With DFT-PBEsol, we obtain for B2NP (P-4m2) (-1% biaxial strain in the (001) plane) (remark: without LO-TO splitting) a highest Γ-point phonon frequency of 921 cm-1. With DFT-r2SCAN, we obtain for orthorhombic LaY5In6 (No. 71) an intrinsic resistivity at 300 K of 38.0 uOhm cm. With DFT-PBEsol, we obtain for monoclinic La2Sc4As2S (No. 8) (-1.6% (001) biaxial strain) a mean atomic volume of 22.6 Å3/atom. Calculations on rhombohedral Rb2Hg3ZnF12 (No. 166) with DFT-r2SCAN yield a magnitude of the Hg spin magnetic moment with spin-orbit coupling of 0.15 μB. With DFT-r2SCAN, we obtain for rhombohedral ScAlCO (No. 166) a Raman shift Δν̃ of the most intense peak of 759 cm-1, a percentage of the total Raman spectral area in the strongest line of 76, a Raman scattering efficiency S of the strongest mode of 4300 ×10⁻⁹ per cm per sr, a Raman efficiency (total) of 5700 ×10⁻⁹ per cm per sr and a mean optical dielectric constant of 7.82. With DFT-r2SCAN, we obtain for tetragonal Nb8Si (No. 139) a mean atomic volume of 17.5 Å3/atom. Calculations on Re on C's site in 4H-SiC (P63mc) (site 2a at 0 0 0.19) with r2SCAN with HSE06 band edges (remark: further charges may be stable) yield a number of singly occupied orbitals in the +3 charge state of 0.00, a number of singly occupied orbitals in the +2 charge state of 1, a number of singly occupied orbitals in the +1 charge state of 2, a number of singly occupied orbitals in the 0 charge state of 1 and a number of singly occupied orbitals in the -1 charge state of 0.00. Calculations on monoclinic Hf3Zr2Rh2 (No. 12) with DFT-r2SCAN yield a calculated band-gap energy of 0.00 eV. Calculations on CaAuBi (P63mc) with r2SCAN+rVV10 yield a Drude plasma frequency of 1.35 eV, a v_F,rms of 6.08 ×10⁵ m/s, an interconnect figure of merit ρλ of 176 ×10⁻¹⁶ Ω m², a smallest principal plasma frequency of 0.96 eV, a maximum plasma frequency of 1.51 eV and a ρλ product along the best axis of 148 ×10⁻¹⁶ Ω m². With DFT-r2SCAN, we obtain for tetragonal CaMg6ZnO8 (No. 123) (absolute temperature 300 K) a κ_L ∥ a (within one 100 nm grain) of 5.9 W m⁻¹ K⁻¹, a phonon thermal conductivity in the b direction inside one 100 nm grain of 5.9 W m⁻¹ K⁻¹ and an intragranular κ_lat along the c axis (grain size 100 nm) of 4.3 W m⁻¹ K⁻¹. With DFT-r2SCAN, we obtain for orthorhombic Mg6GaGe2 (No. 71) (remark: metallic, and in good metals electrons carry most of the heat) a B/G of 1.33, a longitudinal elastic wave velocity (v_l) of 5.84 km/s, a v_t of 3.58 km/s, an average sound speed v_avg of 3.96 km/s, a Debye temperature θ_D of 422 K and a minimum lattice thermal conductivity of 0.93 W m⁻¹ K⁻¹. Calculations on orthorhombic Ir3Sb2Te9 (No. 63) with DFT-r2SCAN yield a mean atomic volume of 30.3 Å3/atom. With DFT-PBEsol, we obtain for orthorhombic MgHgZnS3 (No. 44) (remark: doubtful) an ε(0) of 11.5. With DFT-HSE06, we obtain for monoclinic ScSe2 (No. 12) a calculated direct gap E_g^dir of 2.03 eV. Calculations on monoclinic FeNbO4 (No. 13) with r2SCAN+U yield an energy above hull (E_hull) of 0.0 meV atom⁻¹ and a crystal density of 5.38 g/cc. With DFT-r2SCAN, we obtain for RhSnF6 (P-1) a rhodium site moment of 0.71 μB. Calculations on hexagonal Ca3Ag2AuIn3 (No. 189) with DFT-r2SCAN yield a ⟨q_Bader⟩(Ca) of 1.38 e, a ⟨q_Bader⟩(Ag) of -1.11 e, a ⟨q_Bader⟩(Au) of -1.32 e and a ⟨q_Bader⟩(In) of -0.20 e. Calculations on monoclinic La8Au2Zn (No. 12) with DFT-r2SCAN yield a number of electrons in occupied 5d states per La atom of 2.4, a centroid of the occupied La 5d PDOS (E_F = 0) of -1.24 eV, a number of electrons in occupied 4f states per La atom of 0.1, a centroid of the occupied La 4f PDOS (E_F = 0) of -1.02 eV, a number of electrons in occupied 5d states per Au atom of 9.4 and a centroid of the occupied Au 5d PDOS (E_F = 0) of -4.97 eV. Calculations on orthorhombic CaMgPdGa2 (No. 44) with DFT-r2SCAN yield an energy width ΔE of the hyperbolic window of 0.00 eV and an absorptive part ε_2 of the interband dielectric function averaged from 800 to 2500 nm of 26. Calculations on Au on Sb's site in AuSbO3 (C2/m) with r2SCAN with HSE06 band edges (remark: The perfect crystal gains by a distortion that a defect or a carrier set off in another calculation, so it is probably unstable at 0 K, and these numbers are for the undistorted form) yield an acceptor level (-/0) above E_v of 0.46 eV. With DFT-r2SCAN, we obtain for monoclinic Y2Pd3Si2 (No. 12) an absorptive part ε_2 of the interband dielectric function averaged from 800 to 2500 nm of 32. Calculations on orthorhombic Y2Pd3 (No. 71) with DFT-r2SCAN yield an imaginary part of the dielectric constant due to interband transitions at 0.5 eV of 51, an imaginary part of the dielectric constant due to interband transitions at 0.75 eV of 30, an imaginary part of the dielectric constant due to interband transitions at 1 eV of 19, an imaginary part of the dielectric constant due to interband transitions at 1.25 eV of 21, an imaginary part of the dielectric constant due to interband transitions at 1.5 eV of 18 and an imaginary part of the dielectric constant due to interband transitions at 2 eV of 12. Calculations on orthorhombic K2Zn3SiAs4 (No. 21) with r2SCAN shifted to the HSE06 gap yield a calculated E_onset − E_g of 0.65 eV, a photon energy hν at the 10 per micron onset of direct absorption of 2.63 eV, an optical absorption coefficient for vertical transitions at a wavelength of 589 nm of 2.0 per μm and an ideal solar cell efficiency for a 0.5 μm thick absorber with direct absorption only of 17.6 %. Calculations on trigonal Ge5As2Te8 (No. 164) with DFT-HSE06 yield a calculated E_g (1L) of 0.30 eV. With r2SCAN+rVV10 with HSE06 band edges, we obtain for Mg on Al's site in Ag2GaAlTe4 (I-4) an acceptor level (-/0) above E_v of 0.05 eV and an acceptor level (-/0) below E_c of 1.59 eV. With DFT-r2SCAN, we obtain for LaCo6Ge6 (P6/mmm) a magnetic moment of 0.00 μB per atom. Calculations on orthorhombic K2LiSnCl5 (No. 36) with r2SCAN+rVV10 yield a mean atomic volume of 27.3 Å3/atom. With DFT-r2SCAN, we obtain for tetragonal Sr2Au4In3Bi (No. 115) an unscreened intraband plasma energy of 4.49 eV, a smallest principal Drude plasma energy ħω_p of 2.78 eV, a lowest volume plasmon energy E_p of 10.63 eV, a −ε′/ε″ (633 nm) of 0.76, a total solar absorptance of an opaque surface of 32 % and a luminous transmittance of a 10 nm thick film of 36 %. Calculations on Li2ZnSiO4 (P21/c) (at 600 K) with DFT-r2SCAN yield a phonon frequency below which 50% of the heat is carried for a grain size of 100 nm of 75 cm-1 and a phonon frequency below which 90% of the heat is carried for a grain size of 100 nm of 183 cm-1. With r2SCAN+rVV10, we obtain for Al0.41Si0.35Ba0.24O1.555 glass (remark: a learned potential made the glass; this method failed its lab check; its conductivities tend to be low) an AF thermal conductivity at 600 K of 0.809 W m⁻¹ K⁻¹. With DFT-r2SCAN, we obtain for K2HgSnTe2Se2 (Fmm2) an electronic band gap at the r2SCAN level without SOC of 1.20 eV. Calculations on rhombohedral Hg4BeS4Se (No. 160) with MACE-MPA-0 (machine-learned potential) yield a G_VRH of 17.05 GPa, a modulus of elasticity (Hill average) of 46.30 GPa, a stiffness matrix element C11 of 76.09 GPa, a stiffness matrix element C12 of 39.09 GPa, a stiffness matrix element C13 of 39.51 GPa and a stiffness matrix element C33 of 104.9 GPa.